DFT results

- GaV4S8 (space group F-43m), double counting: fixed, bands: pbesol, kelvin: 600: PBEsol+DMFT at 600 K with a fixed double counting DMFT magnetic-ion character of the band-edge states (lesser of the two edge values, 0 if there is no gap or a broad band defines it) 0.00 %
- triclinic C₁₇H₁₀F₄N₂ (space group No. 2): r2SCAN+rVV10 shifted to the HSE06 gap calculated absorption onset relative to the band gap 0.03 eV, absorption threshold for vertical transitions at α = 10 μm⁻¹ 3.22 eV, optical absorption coefficient for vertical transitions at a wavelength of 589 nm 0.00 per μm, ideal solar conversion efficiency of a 0.5 micron thick PV cell without phonon-assisted absorption 5.6 %
- Co3CuInSn (space group P3m1): r2SCAN-L density of states within about 0.2 eV of the Fermi energy 0.622 states/eV per atom
- orthorhombic PuK₃Si₂O₇ (space group No. 63): DFT (r2SCAN) saturation magnetisation μ_0M_s 0.28 T